Computed values

compound; space group; theory; remark; result
GdS2; P21/c; DFT (r2SCAN); -; magnetic moment per formula unit 0.00 μB
Sr₂PtH₆; Cmce, No. 64; DFT (r2SCAN); -; total magnetic moment 0.00 μB per formula unit
Nb₄Mn₃Fe; Pmmm, No. 47; DFT (PBEsol); other calculations of this phase find no net moment; total spin moment 0.65 μB/formula unit
CeMgRu2B8; Amm2; DFT (r2SCAN); -; total spin moment per formula unit 0.00 μB
beta′-Mg₉Si₅; -; r²SCANh; -; magnetic moment 0.00 μB/formula unit
YbRu₂O₆; P-31m, No. 162; DFT (r2SCAN); -; total spin moment 0.00 μB per formula unit
TiPS₃; R-3, No. 148; PBE+D3(BJ); another spin order may be lower; magnetic moment 0.64 μB per formula unit
Bi₂InO₄F; C2/m, No. 12; hybrid DFT (HSE06); -; total spin moment 0.00 μB per formula unit